compound & space group & system & functional & S (300 K, doping 1e+18 cm⁻³) [uV/K] & S (300 K, doping 1e+19 cm⁻³) [uV/K] & S (300 K, doping 1e+20 cm⁻³) [uV/K] & S (300 K, doping 1e+21 cm⁻³) [uV/K] \\
\hline
ordered ZnGe₀.₅Si₀.₅N₂ & I-4 & holes & r²SCAN with spin–orbit coupling & 742 & 544 & 351 & 179 \\